Simulation summary

Within r²SCAN+rVV10, triclinic Li2AgPuBr8 (space group P-1) is found to have an electron density-of-states effective mass of 4.2 m_e, an effective conduction band density of states (300 K) of 2.1e+20 cm^-3, a ΔE to next CB (same spin) of 0.02 eV, a m_h of 0.48 m_e, a density of states effective mass of holes of 3.0 m_e and an effective valence band density of states (300 K) of 1.3e+20 cm^-3.

tetragonal AgGaS2(110) covered by tetragonal MgSiAs2(110), lattice match 2 was studied in r²SCAN+rVV10, where its work of separation W_sep equals 0.82 J/m2, its minimum film–substrate interatomic distance equals 2.22 angstrom and its interface dipole equals -0.27 eV.